Simulation summary

## tetragonal GaRuY2C (space group P4/mmm, #123)
DFT (r2SCAN) results
n(Y 4d) per atom summed over filled states: 2.0
occupied Y 4d band center relative to the Fermi level: -2.68 eV
n(Ru 4d) per atom summed over filled states: 7.0
occupied Ru 4d band center relative to the Fermi level: -2.61 eV
n(Ga 4s) per atom summed over filled states: 1.2
occupied Ga 4s band center relative to the Fermi level: -6.52 eV